Within r2SCAN+U and HSE06, triclinic WFeLaCaO6 (P1) (remark: signs depend on the cell's orientation) is found to have a piezoelectric stress coefficient (e31) of -0.08 C/m², a piezoelectric stress coefficient (e32) of 0.02 C/m², a piezoelectric stress coefficient (e33) of 0.15 C/m², a piezoelectric stress coefficient (e34) of -0.01 C/m², a piezoelectric stress coefficient (e35) of 0.21 C/m² and a piezoelectric stress coefficient (e36) of -0.12 C/m².
Within r2SCAN+DMFT at 300 K with a fixed double counting, hexagonal chromium diboride (P6_3/mmc) (double counting: fixed, bands: r2scan, kelvin: 300) is found to have a magnetic ions' share of the states at the poorer edge of the gap by DMFT, taken as 0 if there is no gap or a wide band sets it of 0.00 %.
Within r2SCAN+rVV10, Ag4CuSe4 (P1) is found to have a field gradient Vzz (Cu) of -1.47 ×10²¹ V/m², a field gradient's asymmetry (Cu) of 0.85, a quadrupole coupling size (Cu) of 7.80 MHz and a highest NQR line (Cu) of 4.34 MHz.
Within r2SCAN+rVV10, monoclinic silver gold selenide (AgAuSe) (P2_1) (300 K) is found to have a cubic forces at classical thermal displacements percent of harmonic of 25, a four phonon percent of heat carrying phonons scattering of 23 and a tunnelling percent of conductivity of 18.
Within r2SCAN+U, orthorhombic manganese vanadium oxide (MnVO4) (Imma) (300 K) is found to have a median free path (heat carriers) of 29 nm, a median speed (heat carriers) of 3.8 km/s and a median lifetime (heat carriers) of 6.7 ps.
The (010) surface plane of monoclinic lanthanum molybdenum oxide (LaMoO4) (C2/c) (terminated by 2 O over La) was studied in r2SCAN+U, where its surface energy equals 0.74 J/m².
Within r2SCAN, orthorhombic Sc-Rh-Pd-Pt compound ScRhPdPt (Pmmm) is found to have a resistivity times mean free path along worst axis of 8.52 ×10⁻¹⁶ Ω m².
Within r2SCAN, tetragonal scandium oxide fluoride (P4_12_12) is found to have a hole mass (in the ab plane) of 3.5 m_e and a hole mass (along c) of 5.2 m_e.